First-principles data

* Na2GeO2Te [Cc]: DFT-r2SCAN formation energy -1.45 eV/atom
* Th3TlN [Pm-3m]: DFT-r2SCAN formation energy -0.75 eV/atom
* MgGa2Ge2O8 [P21]: DFT-r2SCAN formation energy -2.06 eV/atom
* Li3IrPd2 [P-6m2]: DFT-r2SCAN formation energy -0.35 eV/atom
* Ca2RuH4 [I4/mmm]: DFT-r2SCAN formation energy -0.57 eV/atom
* Ba2GeS [Pnma]: r2SCAN+rVV10 formation energy -1.53 eV/atom
* TlCu2PdO4 [I4/mmm]: HSE06+D3 formation energy -0.56 eV/atom
* Pb2ZrTiO6 [I4mm]: DFT-r2SCAN formation energy -2.61 eV/atom
* Ba2ZrO3F2 [Imm2]: r2SCAN+rVV10 formation energy -3.73 eV/atom
* W2KrS4 [P-6m2]: r2SCAN+rVV10 formation energy -0.77 eV/atom
* Na3LaSb2 [P-3m1]: r2SCAN+rVV10 formation energy -0.84 eV/atom
* PaAs2 [P4/nmm]: DFT-r2SCAN formation energy -1.06 eV/atom
* lithium fluoride: DFT-PBE formation energy -2.96 eV/atom; vs expt.: formation enthalpy -147.1 kcal/mol (NaCl type, 298 K)
* NaLiZn2P2 [Pmc21]: r2SCAN+rVV10 formation energy -0.52 eV/atom
* CaRh2BeB2 [Cmmm]: DFT-PBE formation energy -0.39 eV/atom
* RbSiF5 [Pna21]: DFT-r2SCAN formation energy -3.39 eV/atom
* LiTcO3 [Pm-3m]: DFT-r2SCAN formation energy -1.68 eV/atom
* MgMnS2 [P-6m2]: r2SCAN+rVV10 formation energy -1.38 eV/atom
* Ga5GeP3S [C2221]: DFT-r2SCAN formation energy -0.46 eV/atom
* YAu2Cl7 [P1], NM calculation: r2SCAN+D4 formation energy -1.28 eV/atom
* CsFe(SO4)2 [P-3]: r2SCAN+U formation energy -1.80 eV/atom
* CsNaMgI4 [I-4]: DFT-r2SCAN formation energy -1.45 eV/atom
* SrTl2P2 [R-3m]: DFT-r2SCAN formation energy -0.48 eV/atom
* zinc-blende MgSe [F-43m]: DFT-PBE formation energy -1.26 eV/atom; vs expt.: MgSe (phase not stated): formation enthalpy -272.9 kJ/mol, or -1.414 eV/atom